## lithium indium selenide (No. 123)
r2SCAN results
volume of the unit cell: 85.67 Å³
number of formula units Z: 1

## magnesium cadmium zinc sulfide (Mg3CdZn2S6) (No. 156)
PET-OMat-S (machine-learned potential) results
volume of the unit cell: 271.4 Å³
number of atoms in the cell: 12

## yttrium gallium telluride (Y2GaTe) (No. 194)
PBEsol results
volume of the unit cell (8 atoms): 216.0 Å³
volume per atom: 27.00 Å³

## Hg4SSe3 (No. 215)
PET-OMAD-S (machine-learned potential) results
volume of the unit cell: 223.4 Å³
number of formula units Z: 1

## yttrium tin silicide (YSnSi) (No. 63)
r2SCAN results
volume of the unit cell: 279.5 Å³
number of atoms in the cell: 12

## Be3N2 (Ia-3)
r2SCAN+rVV10 results
volume of the unit cell (80 atoms): 532.8 Å³
volume per atom: 6.660 Å³

## nickel copper cadmium germanide (Ni2Cu2CdGe) (No. 187)
PBE results
volume of the unit cell: 81.31 Å³
number of atoms in the cell: 6

## c-zirconium(IV) nitride (No. 220)
r2SCAN results
volume of the unit cell: 311.1 Å³
number of formula units Z: 4